crystal	symmetry	theory	lowest Γ-point phonon frequency excluding acoustic modes (imaginary reported as negative) [cm⁻¹]
SnBi4S7	No. 164	DFT-LDA	22.23